DFT results

Task: estimate the HSE06+D3 result for C7H5P [Pc] (+1% uniaxial strain along [010]).
Answer: longest distance from P to its first shell of neighbours 1.720 Å